DFT results

formula	space group	case	theory	remark	result
RhCu3	#187	-	HSE06 hybrid DFT	-	computed band gap 0.0 eV
Ti3Au2N2	#166	-	r2SCAN meta-GGA	-	energy of formation -1.3 eV/atom
InNbO4 (indium niobate)	#12	electrons in the conduction band	r2SCAN with spin–orbit coupling	-	Seebeck coefficient at 300 K (doping 1e+18 per cm³) -722 μV/K; Seebeck coefficient at 300 K (doping 1e+19 per cm³) -523 μV/K; Seebeck coefficient at 300 K (doping 1e+20 per cm³) -326 μV/K; Seebeck coefficient at 300 K (doping 1e+21 per cm³) -137 μV/K
Ba3Au2Ge4	#12	-	r2SCAN meta-GGA	-	elastic constant (C46) -1.9 GPa
Li4NiOsO6	C2	-	HSE06 hybrid DFT	-	computed band gap 0.6 eV
half-Heusler LiMgBi	#216	-	r2SCAN meta-GGA	-	density 5.15 g/cm³; cohesive energy 2.22 eV/atom
AlB2-type U2Ti	-	-	r2SCAN meta-GGA	-	field gradient Vzz (Ti) -1.88 ×10²¹ V/m²; field gradient's asymmetry (Ti) 0.00; quadrupole coupling size (Ti) 11.2 MHz; highest NQR line (Ti) 2.40 MHz
Zr6GaSn2	#189	-	r2SCAN meta-GGA	-	plasma frequency 2.78 eV; rms Fermi velocity 3.02 ×10⁵ m/s; resistivity times mean free path 20.5 ×10⁻¹⁶ Ω m²; lowest plasma frequency 1.86 eV; highest plasma frequency 4.04 eV; resistivity times mean free path along best axis 10.3 ×10⁻¹⁶ Ω m²
Fm-3m Th(100) on I41md NbAs(001)	-	-	r2SCAN+rVV10	-	shortest distance across 3.14 Å
Ga4As3Bi	Amm2	Imm2 order	SevenNet-0 (machine-learned potential)	-	volume 26 Å³/atom
CaCd(AsO4)(OH)	#15	-	r2SCAN meta-GGA	-	net moment 0.0 μB/atom
AgBi2S4	#227	-	r2SCAN+rVV10	-	states at the Fermi level per eV per atom of its element (Ag 4d) 0.26; states at the Fermi level per eV per atom of its element (Bi 6s) 0.21; states at the Fermi level per eV per atom of its element (Bi 6p) 0.030; states at the Fermi level per eV per atom of its element (S 3p) 0.65
W2MoSe2S4	#187	missing Mo atom (v_Mo)	HSE06 hybrid DFT	-	transition level above valence band (0/-1) 0.93 eV; transition level below conduction band (0/-1) 0.55 eV
B19 WIr	Pmma	-2.25% biaxial strain in the (010) plane	vdW-DF2	-	lowest optical phonon at the zone centre (negative if imaginary) 90.25 cm⁻¹
LaZn3As3	#62	Pr-on-La substitution (Pr_La), in the growth that favours it most	r2SCAN with HSE06 band edges	-	formation energy with Fermi level in mid gap 0.11 eV
ZnPdO3	#148	-	r2SCAN meta-GGA	-	energy above hull 27 meV/atom; cohesive energy 3.76 eV/atom; density 6.89 g/cm³
Sc2RhPt	#123	-	r2SCAN meta-GGA	-	computed band gap with spin-orbit coupling 0.00 eV
K3TlCe2Se6	#12	-	r2SCAN+rVV10	-	electrons per atom (filled shells, Ce 4f) 1.0; band centre from the valence band top (filled shells, Ce 4f) -1.06 eV; electrons per atom (filled shells, Se 4p) 4.7; band centre from the valence band top (filled shells, Se 4p) -1.71 eV
CaPdP2O7	#74	-	r2SCAN meta-GGA	-	energy above hull 0.0 meV/atom; cohesive energy 5.33 eV/atom; density 3.85 g/cm³
La2Pt4Zn3Al	#115	-	r2SCAN meta-GGA	-	resistivity times mean free path along worst axis 23.2 ×10⁻¹⁶ Ω m²
K3PO4 (potassium phosphate tribasic)	#62	-	r2SCAN meta-GGA	-	electron Frohlich coupling 3.85; electron polaron binding 170 meV; electron polaron mass 1.4 m_e; mean longitudinal polar phonon 42 meV
RbNiVS3	#11	-	r2SCAN meta-GGA	-	energy of formation -1.1 eV/atom
(1 1 0)-oriented Nd3Au3Bi4 surface	#220	-	r2SCAN+rVV10	-	work function 4.2 eV
Co4In3Ge	#47	-	GGA-PBEsol	-	net moment 0.2 μB/atom
ThHg3	#194	-	r2SCAN with the coupling to phonons	-	Sommerfeld coefficient γ in r2SCAN 6.88 mJ/(mol K²)
film of orthorhombic Ni2Si(001) on cubic ScSb(100)	-	-	r2SCAN+rVV10	-	work of separation 2.13 J/m²; shortest distance across 2.49 Å; contact potential 0.47 eV
V3S	#133	dilute-limit Mn incorporation	r2SCAN meta-GGA	it replaces S; with a chemical potential of -2.64 eV for the replaced atom	heat of solution from its element 0.17 eV
Ir3In	#221	on the lattice of Pt3In	PET-MAD-S 1.6 (machine-learned potential)	without LO-TO splitting	top optical phonon 174 cm-1
Mg2AgAu2	P4/mbm	-	r2SCAN meta-GGA	-	states at the Fermi level 0.31 per eV per atom
NaVF4	#14	-	r2SCAN+U shifted to the HSE06 gap	-	refractive index at 589 nm (at 4° from c) 1.45; refractive index at 589 nm (nearly perpendicular to the bc plane) 1.51; refractive index at 589 nm (along b) 1.52
ordered Hf0.5Zr0.5Fe	#225	-	r2SCAN meta-GGA	-	reflectance (450 nm) 50 %; reflectance (550 nm) 51 %; reflectance (633 nm) 53 %; reflectance (650 nm) 54 %
GaVO4 (gallium vanadate)	#152	-	r2SCAN+U	-	density 3.31 g/cm³; energy above competing phases 20 meV/atom